{"compound": "1T-CrSe₂", "method": "r2SCAN+rVV10", "single-crystal elastic constant C11 [GPa]": 109, "single-crystal elastic constant C12 [GPa]": 35.7, "single-crystal elastic constant C13 [GPa]": 30.0, "single-crystal elastic constant C33 [GPa]": 57.7, "single-crystal elastic constant C44 [GPa]": 15.2, "single-crystal elastic constant C14 [GPa]": -6.2}
{"compound": "zeta-Mn₂N", "method": "r²SCAN", "single-crystal elastic constant C11 [GPa]": 212, "single-crystal elastic constant C12 [GPa]": 68.4, "single-crystal elastic constant C13 [GPa]": 50.1, "single-crystal elastic constant C22 [GPa]": 226, "single-crystal elastic constant C23 [GPa]": 56.8, "single-crystal elastic constant C33 [GPa]": 216}
{"compound": "Sr₃Au₂Sn₄", "space_group": "C2/m, No. 12", "method": "r²SCAN", "single-crystal elastic constant C11 [GPa]": 79.8, "single-crystal elastic constant C12 [GPa]": 38.4, "single-crystal elastic constant C13 [GPa]": 26.0, "single-crystal elastic constant C22 [GPa]": 109, "single-crystal elastic constant C23 [GPa]": 34.2, "single-crystal elastic constant C33 [GPa]": 80.5}
{"compound": "C18H8N2", "space_group": "P21/c", "method": "r2SCAN+rVV10", "single-crystal elastic constant C44 [GPa]": 24.3, "single-crystal elastic constant C55 [GPa]": 5.5, "single-crystal elastic constant C66 [GPa]": 5.0, "single-crystal elastic constant C15 [GPa]": 0.8, "single-crystal elastic constant C25 [GPa]": 3.0, "single-crystal elastic constant C35 [GPa]": 4.7}
{"compound": "CsMoO2(PO4)", "space_group": "Fddd", "method": "r²SCAN", "single-crystal elastic constant C44 [GPa]": 21.7, "single-crystal elastic constant C55 [GPa]": 25.5, "single-crystal elastic constant C66 [GPa]": 27.8}
{"compound": "Cd₃BeO₄", "space_group": "Pmn2₁, No. 31", "method": "r²SCAN", "single-crystal elastic constant C11 [GPa]": 165, "single-crystal elastic constant C12 [GPa]": 110, "single-crystal elastic constant C13 [GPa]": 103, "single-crystal elastic constant C22 [GPa]": 176, "single-crystal elastic constant C23 [GPa]": 106, "single-crystal elastic constant C33 [GPa]": 189}
{"compound": "C₁₄H₁₂Cl₂N₂O", "space_group": "P-1, No. 2", "method": "r2SCAN+rVV10", "single-crystal elastic constant C11 [GPa]": 15.4, "single-crystal elastic constant C12 [GPa]": 10.1, "single-crystal elastic constant C13 [GPa]": 6.7, "single-crystal elastic constant C22 [GPa]": 22.0, "single-crystal elastic constant C23 [GPa]": 12.6, "single-crystal elastic constant C33 [GPa]": 28.1}
{"compound": "BaSrCaSeO₆", "space_group": "F-43m, No. 216", "method": "r²SCAN", "single-crystal elastic constant C11 [GPa]": 247, "single-crystal elastic constant C12 [GPa]": 67.3, "single-crystal elastic constant C44 [GPa]": 60.2}
{"compound": "CsYCdSe₃", "space_group": "Cmcm, No. 63", "method": "r2SCAN+rVV10", "single-crystal elastic constant C11 [GPa]": 64.3, "single-crystal elastic constant C12 [GPa]": 15.5, "single-crystal elastic constant C13 [GPa]": 14.3, "single-crystal elastic constant C22 [GPa]": 35.1, "single-crystal elastic constant C23 [GPa]": 10.5, "single-crystal elastic constant C33 [GPa]": 79.5}
{"compound": "PtGe₂", "space_group": "P-1, No. 2", "method": "r²SCAN", "single-crystal elastic constant C44 [GPa]": 60.0, "single-crystal elastic constant C55 [GPa]": 52.2, "single-crystal elastic constant C66 [GPa]": 42.7, "single-crystal elastic constant C14 [GPa]": -11.5, "single-crystal elastic constant C15 [GPa]": 27.4, "single-crystal elastic constant C16 [GPa]": -18.6}
{"compound": "C₄N₅S₃", "space_group": "P-1, No. 2", "method": "r2SCAN+rVV10", "single-crystal elastic constant C44 [GPa]": 12.1, "single-crystal elastic constant C55 [GPa]": 15.8, "single-crystal elastic constant C66 [GPa]": 16.6, "single-crystal elastic constant C14 [GPa]": 4.8, "single-crystal elastic constant C15 [GPa]": 3.8, "single-crystal elastic constant C16 [GPa]": 4.5}
{"compound": "LaInTe₂", "space_group": "Amm2, No. 38", "method": "r2SCAN+rVV10 and r2SCAN", "single-crystal elastic constant C44 [GPa]": 26.7, "single-crystal elastic constant C55 [GPa]": 27.2, "single-crystal elastic constant C66 [GPa]": 54.5}